First-principles data

Calculations on cubic Co1 Nb1 Ru1 Zn1 in F4̄3m, cubic with r2SCAN meta-GGA yield a perceptual lightness L* of 79, a redness (a*) of 3, a b* value of -2 and a CIELAB chroma C* of 4. With PET-OMat-S+D3(BJ) (machine-learned potential), we obtain for hexagonal La1 O3 Y1 in P6̄m2, hexagonal an average volume per atom of 20.5 Å³ per atom. With HSE06+SOC, we obtain for tetragonal ordered Sn₀.₈Ge₀.₂Se in I4, tetragonal a thermoelectric power of the undoped crystal parallel to the a axis at room temperature of -56 μV/K, a thermoelectric power of the undoped crystal parallel to the a axis at 600 K of -9 μV/K, a thermoelectric power of the undoped crystal parallel to the a axis at 900 K of 19 μV/K, a Seebeck coefficient along c at zero doping and T = 300 K of -137 μV/K, a Seebeck coefficient along c at zero doping and T = 600 K of -90 μV/K and a Seebeck coefficient along c at zero doping and T = 900 K of -64 μV/K. Calculations on the (311̄) surface plane of monoclinic Ag2 O3 Ti1 in C2/c, monoclinic (outermost layer a half-occupied layer of O, subsurface a half-occupied layer of O and Ag) with r2SCAN meta-GGA yield a Δz of surface O (positive away from the slab center) of 0.03 angstrom. Calculations on electrons in tetragonal Ag1 Al1 Te2 in I4̄2d, tetragonal with HSE06+SOC yield a maximum power factor divided by relaxation time at room temperature of 2.0 ×10¹⁰ W/(m K² s), a maximum power factor divided by relaxation time at 600 K of 16 ×10¹⁰ W/(m K² s) and a maximum power factor divided by relaxation time at 900 K of 41 ×10¹⁰ W/(m K² s). With r2SCAN meta-GGA, we obtain for tetragonal F8 Gd1 Li2 Y1 in I4̄, tetragonal a ΔE_hull of 2 meV/atom, a cohesion energy of 5.55 eV atom⁻¹ and a density ρ of 4.70 g/cm^3. With r2SCAN meta-GGA, we obtain for monoclinic Ba1 O9 Te4 in C2/c, monoclinic a centre of the most intense infrared absorption band of 248 cm-1, an IR intensity of the most intense mode of 2054 km/mol, an IR intensity summed over all modes of 12277 km/mol and a maximum polar-mode LO frequency ωLO of 793 cm-1. With HSE06 hybrid DFT, we obtain for hexagonal Li1 O4 Rb1 Ru1 in P6₃, hexagonal a computed direct band gap of 2.67 eV. With HSE06 hybrid DFT, we obtain for monoclinic Cl6 Co1 Ir1 Rb1 in C2, monoclinic a computed direct band gap of 3.56 eV and a computed band gap with SOC of 3.32 eV. With r2SCAN meta-GGA, we obtain for tetragonal Au1 La2 Pt4 Sb3 in P4̄m2, tetragonal a worst-axis ρ0λ of 60.2 ×10⁻¹⁶ Ω m². With r2SCAN+U, we obtain for orthorhombic Mn1 O9 P3 Rb1 in Pnma, orthorhombic a ΔE_hull of 0.0 meV/atom and a density ρ of 2.94 g/cm^3. Calculations on Pt substituting for Ni (next to 6 Fe, 4 Mn and 4 Ni) in MnFe3Ni2 in P4mm (12.5% Pt) with r2SCAN meta-GGA (remark: doubtful: it relaxed to a cell whose proportions differ from the given one's by over 8%) yield a near-Fermi-level density of states (DOS, window half-width ≈ 0.4 eV) of 0.732 states/eV per atom, a spin polarization P close to the Fermi level of -63.15 %, a total spin magnetic moment of the cell of 56.86 μ_B and a maximum spin magnetic moment on a single atom of 3.707 μ_B. With r2SCAN+rVV10 with HSE06 band edges, we obtain for orthorhombic indium monosulfide (100)/monoclinic yttrium tantalate (010) a valence band offset (InS relative to YTaO₄) of 1.86 eV and a conduction band offset (InS relative to YTaO₄) of -1.89 eV. Calculations on tetragonal Ag4 Mg1 Sc3 in P4/mmm, tetragonal with r2SCAN meta-GGA yield a width of the hyperbolic region of 0.00 eV and a mean imaginary dielectric constant ε₂ due to interband transitions at wavelengths of 800 to 2500 nm of 21. Calculations on the (100) surface plane of monoclinic Ba1 O3 Pd1 in C2/m, monoclinic (4.9-Å-thick slab) with r2SCAN meta-GGA yield an E_vac − E_CBM of 2.21 eV. With DFT (PBEsol), we obtain for Re5B6 in P63/mmc an average volume per atom of 10.1 Å³ per atom. With r2SCAN+rVV10 and r2SCAN, we obtain for triclinic Al1 Ga1 Se2 Te2 Zn1 in P1, triclinic an electron Fröhlich parameter αe of 0.547, an electron polaron binding energy of 16 meV, a polaron mass for electrons of 0.49 m_e, a hole polaron coupling constant (Froehlich alpha) of 0.667, a hole-polaron binding energy Eb of 20 meV and an averaged LO-phonon energy ELO of 30 meV. With r2SCAN meta-GGA, we obtain for BeSnAsP in Cc an electron Fröhlich parameter αe of 0.182, an electron polaron binding energy of 6.5 meV, a polaron mass for electrons of 0.34 m_e, a hole polaron coupling constant (Froehlich alpha) of 0.170 and a hole-polaron binding energy Eb of 6.1 meV. With r2SCAN+SOC, we obtain for rhombohedral Br1 O1 Y1 in R3̄m, rhombohedral a SOC-corrected r2SCAN band gap of 3.92 eV. With r2SCAN+U+rVV10, we obtain for triclinic Cl4 V1 in P1̄, triclinic an average QTAIM charge of V of 1.87 e and an average QTAIM charge of Cl of -0.47 e. Calculations on monoclinic Ge1 O5 Pb1 Zr1 in C2/c, monoclinic with HSE06 hybrid DFT yield a computed direct band gap of 4.51 eV, a computed band gap with SOC of 4.04 eV and a computed minimum direct band gap with spin-orbit coupling of 4.23 eV. Calculations on orthorhombic Cs2 Ni1 Te2 in Pbam, orthorhombic (temperature: 600, bands: hse06, carriers: electrons, doping: 21) with strained cells' levels (r2SCAN, without spin-orbit coupling) yield a CBM deformation potential E_def of 0.5 eV. With r2SCAN meta-GGA, we obtain for hexagonal Mo13 P9 U1 in P6̄m2, hexagonal a net spin moment of 0.08 Bohr magnetons per atom. Calculations on monoclinic Al1 Bi1 Se1 in P2₁/m, monoclinic (evaluated at temperature T = 600 K) with r2SCAN+rVV10 yield a phononic part of the thermal conductivity of 1.4 W/(m K), a lattice contribution to thermal conductivity in the isotopically pure limit of 1.4 W/(m K), a κL at 100 nm grain size of 1.1 W/(m K), a thermal diffusivity of the lattice of 1.0 mm²/s, a CV/V of 1.36 MJ/(m³ K) and a Cv-weighted anharmonic phonon linewidth as % of frequency of 2.9. With r2SCAN+rVV10, we obtain for trigonal Cl6 Cs1 Li1 Re1 in P312, trigonal an effective mass of holes in the a–b plane of 5.8 m_e. Calculations on CeAg2S3 in Cmmm with r2SCAN meta-GGA yield an average QTAIM charge of Ag of 0.47 e, an average QTAIM charge of Ce of 1.97 e and an average QTAIM charge of S of -0.97 e. With r2SCAN+U, we obtain for kroehnkite Na₂Cu(SO₄)₂·2H₂O a Curie–Weiss temperature of 1.2 K. With DFT-LDA, we obtain for the (100) surface plane of tetragonal Mg1 Na2 Se4 Sn1 in I4̄, tetragonal (13.8-Å-thick slab) an E_vac − E_CBM of 4.18 eV. With HSE06 hybrid DFT, we obtain for hexagonal Al3 Cu1 Ge2 Zr3 in P6̄2m, hexagonal a computed bandgap energy of 0.00 eV. With DFT (PBEsol), we obtain for rhombohedral Al5 As1 P2 Sb2 in R3m, rhombohedral an average volume per atom of 24.3 Å³ per atom. Calculations on Ba4AuS3 in Pmmm with r2SCAN+rVV10 yield a heat of formation of -1.94 eV atom⁻¹. With r2SCAN meta-GGA, we obtain for a N self-interstitial in cubic N8 Si1 Ti7 in Fm3̄m, cubic a relaxation volume of one N interstitial of 14.5 Å³ and a change in total magnetic moment of the cell on adding one N atom of 0.57 μ_B.